DFT results

At the r2SCAN+U level, MgCo2SbO6 in R3 (at 600 K) shows a median free path (heat carriers) of 34 nm, a median speed (heat carriers) of 3.8 km/s and a median lifetime (heat carriers) of 7.4 ps.
At the r2SCAN+U level, BCr3O6 in Pnma, No. 62 (temperature: 300 K) shows a median free path (heat carriers) of 130 nm, a median speed (heat carriers) of 4.8 km/s and a median lifetime (heat carriers) of 24 ps.
At the r²SCAN level, Dion–Jacobson layered perovskite BiCsNb2O7 (temperature: 300 K) shows a median free path (heat carriers) of 19 nm, a median speed (heat carriers) of 2.0 km/s and a median lifetime (heat carriers) of 9.2 ps.
According to r²SCAN, Zr3Pt4Sb4 in I-42m (at 600 K) has a median free path (heat carriers) of 48 nm, a median speed (heat carriers) of 2.1 km/s and a median lifetime (heat carriers) of 16 ps.
According to r²SCAN, LaMg2H7 in P41212 (at 300 K) has a median free path (heat carriers) of 51 nm, a median speed (heat carriers) of 3.2 km/s and a median lifetime (heat carriers) of 15 ps.
According to r2SCAN+rVV10, olivine-type Ca2GeS4 (temperature: 600 K) has a median free path (heat carriers) of 19 nm, a median speed (heat carriers) of 2.3 km/s and a median lifetime (heat carriers) of 6.8 ps.
At the r²SCAN level, titanite-type CaSi2O5 in C2/c (at 600 K) shows a median free path (heat carriers) of 11 nm, a median speed (heat carriers) of 4.7 km/s and a median lifetime (heat carriers) of 2.1 ps.
According to r²SCAN, Ba2CuO6U in I4/m, No. 87 (temperature: 300 K) has a median free path (heat carriers) of 2.4 nm, a median speed (heat carriers) of 2.0 km/s and a median lifetime (heat carriers) of 1.8 ps.
At the r2SCAN+rVV10 level, AsPSr3 in P21/c, No. 14 (temperature: 300 K) shows a median free path (heat carriers) of 26 nm, a median speed (heat carriers) of 2.0 km/s and a median lifetime (heat carriers) of 11 ps.
At the r2SCAN+rVV10 level, Bi4Se3Te3 in Cm, No. 8 (temperature: 300 K) shows a median free path (heat carriers) of 46 nm, a median speed (heat carriers) of 1.4 km/s and a median lifetime (heat carriers) of 30 ps.
At the r²SCAN level, HgMoO4 in C2/c, No. 15 (temperature: 600 K) shows a median free path (heat carriers) of 7.9 nm, a median speed (heat carriers) of 2.0 km/s and a median lifetime (heat carriers) of 4.2 ps.
At the r²SCAN level, Cu3(PO4)2 in P-1 (at 600 K) shows a median free path (heat carriers) of 5.7 nm, a median speed (heat carriers) of 2.9 km/s and a median lifetime (heat carriers) of 2.3 ps.
According to r2SCAN+U+rVV10, Cl9Cs3V2 in P63/mmc, No. 194 (temperature: 300 K) has a median free path (heat carriers) of 15 nm, a median speed (heat carriers) of 1.5 km/s and a median lifetime (heat carriers) of 7.0 ps.
At the r²SCAN level, As2LaO2YZn2 in P4mm, No. 99 (temperature: 600 K) shows a median free path (heat carriers) of 6.6 nm, a median speed (heat carriers) of 2.4 km/s and a median lifetime (heat carriers) of 3.4 ps.
According to r²SCAN, NiSeS in P213 (at 600 K) has a median free path (heat carriers) of 19 nm, a median speed (heat carriers) of 3.0 km/s and a median lifetime (heat carriers) of 5.4 ps.
According to r2SCAN+rVV10, Ca6Se5 in C2/m, No. 12 (temperature: 300 K) has a median free path (heat carriers) of 47 nm, a median speed (heat carriers) of 2.5 km/s and a median lifetime (heat carriers) of 17 ps.